{"compound": "Al₃Te₅", "space_group": "P-1, #2", "method": "DFT (r2SCAN)", "cell volume V [Å³]": 547.4, "number of atoms in the cell": 16}
{"compound": "NaSrSb", "space_group": "F-43m, #216", "method": "SCAN", "unit cell volume [Å³]": 442.0, "number of atoms in the cell": 12}
{"compound": "β-AgBiSe₂", "method": "r2SCAN+rVV10", "volume of the conventional unit cell (hexagonal axes, 12 atoms) [Å³]": 293.5}
{"compound": "MnNi₄", "space_group": "I4/m, #87", "method": "hybrid DFT (HSE06)", "remark": "doubtful: it relaxed to a cell whose proportions differ from the given one's by over 8%", "cell volume [Å³]": 118.8, "number of formula units Z": 2}
{"compound": "WRh₃As₅", "space_group": "P2₁/c, #14", "method": "r2SCAN+rVV10", "unit cell volume (Z = 8) [Å³]": 1184}
{"compound": "Pb₂FeNbO₆", "space_group": "P4/mmm, #123", "method": "DFT (r2SCAN)", "cell volume (Z = 1) [Å³]": 128.4}
{"compound": "Ca3Ag", "space_group": "Pm-3m", "method": "DFT-PBEsol", "conventional cell volume [Å³]": 122.0, "number of formula units Z": 1}
{"compound": "Ca₂₀Ge₉Si₃O₄₄", "space_group": "P1, #1", "method": "hybrid DFT (HSE06)", "unit cell volume [Å³]": 1030, "number of formula units Z": 1}
{"compound": "Ag2Cr2SiS6", "space_group": "C2/m", "method": "DFT (r2SCAN)", "remark": "not the ground state", "cell volume (22 atoms) [Å³]": 443.6}
{"compound": "TlSr16Bi8Sc6RhO48", "space_group": "P-1", "method": "r2SCANh", "cell volume V [Å³]": 1099, "number of formula units Z": 1, "volume per atom [Å³]": 13.74}
{"compound": "CaMnAl2O6", "space_group": "Cmcm", "method": "r2SCAN+U", "cell volume (Z = 4) [Å³]": 455.2}
{"compound": "InF₃", "space_group": "R-3c, #167", "method": "rVV10", "volume of the conventional unit cell (hexagonal axes, Z = 6) [Å³]": 350.4}
{"compound": "AgCO₃", "space_group": "R-3c, #167", "method": "DFT-PBEsol", "conventional cell volume (hexagonal axes) [Å³]": 336.7, "number of formula units Z": 6, "volume per atom [Å³]": 11.22}
{"compound": "beta-brass (CuZn)", "method": "optB88-vdW", "cell volume V (2 atoms) [Å³]": 26.53}
{"compound": "Zn₃RhGa₂", "space_group": "Immm, #71", "method": "DFT (r2SCAN)", "volume of the conventional unit cell [Å³]": 190.7, "number of atoms in the cell": 12, "volume per atom [Å³]": 15.89}
{"compound": "LaYTl₂TeS₃", "space_group": "Pm, #6", "method": "DFT-PBEsol", "unit-cell volume (8 atoms) [Å³]": 231.4}
{"compound": "MnPt6Ni", "space_group": "P4/mmm", "method": "DFT (LDA)", "volume of the conventional unit cell (Z = 1) [Å³]": 111.2, "volume per atom [Å³]": 13.90}
{"compound": "SnGe5", "space_group": "I-4m2", "method": "PET-MAD-S 1.6 (machine-learned potential)", "cell volume V [Å³]": 299.9, "number of formula units Z": 2, "volume per atom [Å³]": 24.99}
{"compound": "LaAuZn2Sn", "space_group": "Imm2", "method": "DFT-PBEsol", "volume of the unit cell (Z = 2) [Å³]": 212.0}
{"compound": "Na2O", "space_group": "Pn-3m", "method": "vdW-DF-C09", "cell volume V (6 atoms) [Å³]": 126.4}
{"compound": "IrRhIn₂", "space_group": "Pmmm, #47", "method": "DFT (r2SCAN)", "unit cell volume (4 atoms) [Å³]": 66.42}
{"compound": "KRbNaBiF₆", "space_group": "F-43m, #216", "method": "DFT (r2SCAN)", "unit cell volume [Å³]": 715.1, "number of formula units Z": 4}
{"compound": "TiSbTe₄", "space_group": "C2/m, #12", "method": "r2SCAN+rVV10", "volume of the unit cell (Z = 4) [Å³]": 758.6}
{"compound": "NiPdSn₈", "space_group": "C222, #21", "method": "PET-OMat-S (machine-learned potential)", "cell volume [Å³]": 484.9, "number of atoms in the cell": 20, "volume per atom [Å³]": 24.24}
{"compound": "ScInN₂", "space_group": "I4₁/amd, #141", "method": "DFT-PBEsol", "unit cell volume [Å³]": 190.4, "number of formula units Z": 4, "volume per atom [Å³]": 11.90}
{"compound": "InGa₃PAs₃", "space_group": "Pmm2, #25", "method": "PET-OMat-S (machine-learned potential)", "conventional cell volume [Å³]": 195.2, "number of formula units Z": 1}
{"compound": "lime (CaO)", "method": "DFT-PBEsol", "cell volume (Z = 4) [Å³]": 108.4}
{"compound": "BaRhPb₃", "space_group": "I4mm, #107", "method": "DFT (r2SCAN)", "volume of the unit cell [Å³]": 292.6, "number of atoms in the cell": 10}
{"compound": "Li2Cd2PBi", "space_group": "R3m", "method": "DFT-PBEsol", "unit-cell volume (hexagonal axes) [Å³]": 399.0, "number of formula units Z": 3}
{"compound": "Cu₃GaAl₈O₁₅", "space_group": "P1, #1", "method": "DFT (r2SCAN)", "unit cell volume (27 atoms) [Å³]": 260.6}
{"compound": "YScIn2N4", "space_group": "P4/mmm", "method": "PET-OMat-S (machine-learned potential)", "unit cell volume [Å³]": 105.7, "number of formula units Z": 1}
{"compound": "A15 Cr", "method": "hybrid DFT (HSE06)", "unit cell volume (8 atoms) [Å³]": 89.72}